r2SCAN meta-GGA gives SiGe3O8 (P-4) a volume of the conventional unit cell of 187.3 Å³ and a number of atoms in the cell of 12. DFT (PBEsol) gives tetragonal CN4Zr5 (I4/m) a volume of the conventional unit cell (Z = 2) of 239.9 Å³. Stillinger-Weber (force field) gives wurtzite CdTe (P63mc) a volume of the conventional unit cell (Z = 2) of 136.0 Å³. DFT (PBEsol) predicts that orthorhombic CdHg3Mg2Sc6 (Cmmm) has a volume of the conventional unit cell (Z = 2) of 510.5 Å³ and a volume per atom of 21.27 Å³. r2SCAN meta-GGA gives tetragonal GeSc2Se (P4/nmm) a volume of the conventional unit cell (Z = 2) of 167.0 Å³ and a volume per atom of 20.87 Å³. PET-OMat-S (machine-learned potential) gives orthorhombic AlIn3Sb4 (Pmm2) a volume of the conventional unit cell (8 atoms) of 278.7 Å³. r2SCAN meta-GGA predicts that trigonal MgNi2Si2Sr (P-3m1) has a volume of the conventional unit cell (6 atoms) of 104.8 Å³. DFT (PBE) predicts that MnCoSn (P63/mmc) has a volume of the conventional unit cell (Z = 2) of 88.86 Å³. r2SCAN meta-GGA predicts that orthorhombic Al5CoPdSr (Imm2) has a volume of the conventional unit cell of 290.9 Å³ and a number of atoms in the cell of 16. r2SCAN meta-GGA gives orthorhombic B4HfTi2 (Immm) a volume of the conventional unit cell (Z = 2) of 144.4 Å³. DFT (PBEsol) gives Sn2Ge3SiN8 (Cm) a volume of the conventional unit cell (28 atoms) of 301.3 Å³. rVV10 predicts that rhombohedral KScSeTe (R3m) has a volume of the conventional unit cell (hexagonal axes) of 354.7 Å³, a number of atoms in the cell of 12 and a volume per atom of 29.56 Å³.